First-principles data

DFT-HSE06 gives tetragonal Rb$_{2}$Mn$_{2}$InCl$_{7}$ in I4/mmm, no. 139 a largest sphere-integrated Mn moment magnitude of 4.44 μB.

DFT-HSE06 gives K3Mg2MnF9 in P-3m1 a largest sphere-integrated Mn moment magnitude of 4.26 μB.

DFT-HSE06 gives NaCoIO6 in P312 a largest sphere-integrated Co moment magnitude of 0.89 μB.

DFT-HSE06 predicts that Ce3Y5N8 in R-3m has a largest sphere-integrated Ce moment magnitude of 0.82 μB.

DFT-HSE06 gives RaMoO3 in P4/mmm a largest sphere-integrated Mo moment magnitude of 0.98 μB.

DFT-HSE06 gives cubic ZnTi$_{2}$Se$_{4}$ in Fd$\bar{3}$m, no. 227 a largest sphere-integrated Ti moment magnitude of 0.86 μB.

DFT-HSE06 predicts that hexagonal Mg$_{2}$Mn$_{3}$O$_{8}$ in P6$_{3}$mc, no. 186 has a largest sphere-integrated Mn moment magnitude of 2.62 μB.

DFT-HSE06 gives monoclinic Ca$_{2}$MnInO$_{5}$ in P2$_{1}$, no. 4 a largest sphere-integrated Mn moment magnitude of 3.22 μB.

DFT-HSE06 gives trigonal Ba$_{4}$SrMn$_{2}$O$_{9}$ in P321, no. 150 a largest sphere-integrated Mn moment magnitude of 2.65 μB.

DFT-HSE06 predicts that BaYMnO4 in Pnma has a largest sphere-integrated Mn moment magnitude of 3.29 μB.

DFT-HSE06 predicts that triclinic PdAlF$_{6}$ in P$\bar{1}$, no. 2 has a largest sphere-integrated Pd moment magnitude of 0.65 μB.

DFT-HSE06 predicts that monoclinic C$_{3}$H$_{6}$Cl$_{4}$CuN$_{2}$O in P2$_{1}$/c, no. 14 has a largest sphere-integrated Cu moment magnitude of 0.70 μB.

DFT-HSE06 predicts that LiMn3Al2O6(OH)6 in C2/m has a largest sphere-integrated Mn moment magnitude of 3.37 μB.

DFT-HSE06 predicts that RbTl2UCl6 in R3 has a largest sphere-integrated U moment magnitude of 2.72 μB.

DFT-HSE06 predicts that monoclinic Na$_{3}$FeB$_{4}$O$_{9}$ in P2$_{1}$/m, no. 11 has a largest sphere-integrated Fe moment magnitude of 3.83 μB and a largest sphere-integrated O moment magnitude of 0.14 μB.

DFT-HSE06 gives Rb2MnBr3Cl in Ama2 a largest sphere-integrated Mn moment magnitude of 4.34 μB.

DFT-HSE06 predicts that BaMnO2Cl in Cmcm has a largest sphere-integrated Mn moment magnitude of 3.22 μB.

DFT-HSE06 predicts that Cs4NaAg3F12 in I4/mmm has a largest sphere-integrated Ag moment magnitude of 0.94 μB and a largest sphere-integrated F moment magnitude of 0.16 μB.

DFT-HSE06 gives monoclinic Ba$_{2}$Mn$_{3}$(SeO$_{3}$)$_{6}$ in P2$_{1}$/c, no. 14 a largest sphere-integrated Mn moment magnitude of 4.30 μB.

DFT-HSE06 gives rhombohedral ScMoN$_{2}$ in R$\bar{3}$m, no. 166 a largest sphere-integrated Mo moment magnitude of 0.88 μB.

DFT-HSE06 gives tetragonal CoMnAlO$_{4}$ in P4$_{1}$22, no. 91 a largest sphere-integrated Mn moment magnitude of 3.35 μB and a largest sphere-integrated Co moment magnitude of 2.60 μB.

DFT-HSE06 predicts that triclinic C$_{12}$H$_{24}$Ca$_{2}$CoN$_{6}$O$_{24}$ in P$\bar{1}$, no. 2 has a largest sphere-integrated Co moment magnitude of 2.65 μB.

DFT-HSE06 gives Rb3UCl6 in P21/c a largest sphere-integrated U moment magnitude of 2.72 μB.

DFT-HSE06 gives rhombohedral Ba$_{2}$La$_{2}$NiTe$_{2}$O$_{12}$ in R$\bar{3}$, no. 148 a largest sphere-integrated Ni moment magnitude of 1.73 μB.